Simulation summary

Q: What does an independent-particle absorption spectrum (r²SCAN+rVV10, shifted to HSE06's gap) give for antimony telluroiodide (No. 156)?
A: The theoretical maximum solar cell efficiency for a film 100 nm thick is 26.4 %, the optical anisotropy Δn (589 nm) is 0.428, the refractive index at 589 nm is 4.49 and the calculated optical absorption edge minus bandgap is 0.04 eV.